## Ga3AlN4 [P63mc]
G₀W₀@r2SCAN, before the exciton results
calculated G₀W₀ quasiparticle gap (excitonic effects neglected): 4.17 eV

## Tl₃AsO₄ (thallium(I) arsenate) [P6₃, hexagonal]
G₀W₀@r2SCAN, before the exciton results
calculated G₀W₀ quasiparticle gap (excitonic effects neglected): 4.22 eV

## KNa₂BN₂ [I4/mmm, tetragonal]
G₀W₀@r2SCAN, before the exciton results
calculated G₀W₀ quasiparticle gap (excitonic effects neglected): 4.24 eV